{"compound": "MnIr2Ga4", "space_group": "R-3m", "method": "r2SCAN", "site-resolved magnetic moment (Mn) [μ_B]": 3.63}
{"compound": "Cs3(B12H12)Br", "space_group": "R-3m", "method": "r²SCAN shifted to the HSE06 gap", "long-wavelength refractive index": 1.76, "high-frequency dielectric constant ε∞": 3.09, "index of refraction at 589 nm": 1.78, "birefringence in the long-wavelength limit": 0.004, "birefringence value (Δn) at λ = 589 nm": 0.004, "Abbe number": 42}
{"compound": "VFeCu", "space_group": "Cmcm, No. 63", "method": "r²SCAN + spin-orbit coupling", "orbital magnetic moment of vanadium with spins along the b axis [μ_B]": -0.023, "orbital magnetic moment of vanadium with spins along the a axis [μ_B]": -0.025}
{"compound": "LaRu2GeN", "space_group": "Cmcm, No. 63", "method": "r2SCAN", "Drude plasma frequency in the a direction [eV]": 2.7, "ħω_p,b [eV]": 3.6, "plasma frequency ωp along c [eV]": 3.8}